First-principles data

Mg5HgS4Se2 (P3m1), -3% biaxial strain in the (11-20) plane | MGGAC | electron effective mass: 0.32 electron masses
rhombohedral Na₂NbO₆Ta (R3) | r2SCAN | electron effective mass: 0.76 electron masses